Calculated properties

Calculations on GaPt₄Sn₃Sr₂ (#115) with r2SCAN yield a Sr 4d partial density of states at the Fermi level per eV per Sr atom of 0.49, a Pt 5d partial density of states at the Fermi level per eV per Pt atom of 0.32, a Ga 4s partial density of states at the Fermi level per eV per Ga atom of 0.045, a Ga 4p partial density of states at the Fermi level per eV per Ga atom of 0.56, a Sn 5s partial density of states at the Fermi level per eV per Sn atom of 0.054 and a Sn 5p partial density of states at the Fermi level per eV per Sn atom of 0.51.
Calculations on N₇Ti₆Zr (#148) with r2SCAN yield a total magnetic moment per atom of 0.00 Bohr magnetons per atom.
Calculations on Cu₄Sn₂Ti₃ (#189) with HSE12s yield a cell volume per atom of 16.0 Å^3/atom.
With r2SCAN, we obtain for La4GeCBi (Cmcm) a total magnetic moment per atom of 0.05 Bohr magnetons per atom.
With r2SCAN, we obtain for AlRh₃Y₂ (#166) an average Bader volume of Y of 14.9 Å^3, an average Bader volume of Rh of 23.1 Å^3 and an average Bader volume of Al of 7.7 Å^3.
With r2SCAN, we obtain for C₂PSbTi₄ (#187) an intrinsic resistivity at 300 K of 56.4 μΩ cm.
With SCAN, we obtain for Au2ZnGeS4 (Pmn21) an effective mass of electrons of 0.41 m₀.
With HSE06, we obtain for Nb2WAu2 (I4/mmm) a lowest optical-branch frequency at the BZ center (negative for an imaginary mode) of 105.7 cm-1.
With r2SCAN+rVV10, we obtain for C10H8Br2HgN2S2 (C2/c) a hole effective mass perpendicular to the bc plane of 3.4 m₀, an effective mass of holes in the b direction of 9.7 m₀ and a hole mass parallel to the c-axis of 20 m₀.
Calculations on Br₂I₂K₂Sr (#12) with r2SCAN+rVV10 yield an energy above the convex hull of 37 meV/atom, a cohesive energy per atom of 3.35 eV per atom, a theoretical density of 3.67 g/cc and an E_form (SOC) of -1.965 eV per atom.
With r2SCAN, we obtain for Al₄GaV₄ (#139) an ε2^inter(0.5 eV) of 28, an ε2^inter(0.75 eV) of 26, an ε2^inter(1 eV) of 25, an ε2^inter(1.25 eV) of 22, an ε2^inter(1.5 eV) of 26 and an ε2^inter(2 eV) of 25.
Calculations on CoHf₂P₄Sr (#12) with r2SCAN yield a formation enthalpy of -1.07 eV per atom.
Calculations on CsSrMn2I8 (P-3) with r2SCAN+U+rVV10 yield a Cs 5p orbital occupancy per atom of 6.0, an occupied Cs 5p band centre relative to EF of -7.59 eV, a Mn 3d orbital occupancy per atom of 5.3, an occupied Mn 3d band centre relative to EF of -3.63 eV, an I 5p orbital occupancy per atom of 5.5 and an occupied I 5p band centre relative to EF of -1.41 eV.
With HSE06, we obtain for inverse spinel Fe₂NiO₄ (#74) (remark: in the model cell's axes, which needn't be the real crystal's) a c11 of 326 GPa, a c12 of 127 GPa, a c13 of 152 GPa, a c33 of 278 GPa, a c44 of 89.0 GPa and a c66 of 63.5 GPa.
Calculations on CaWON2 (P32) with rev-vdW-DF2 yield a formation enthalpy of -1.57 eV per atom.
Calculations on p-type conduction in F₁₄Mg₃Sr₄ (#189) with r2SCAN + SOC (remark: The holes are so heavy that they may hop rather than move in bands, which the calculation assumes) yield a Seebeck coefficient (1e+18 cm⁻³ doping, 300 K) of 757 uV/K, a Seebeck coefficient (1e+19 cm⁻³ doping, 300 K) of 559 uV/K, a Seebeck coefficient (1e+20 cm⁻³ doping, 300 K) of 364 uV/K and a Seebeck coefficient (1e+21 cm⁻³ doping, 300 K) of 185 uV/K.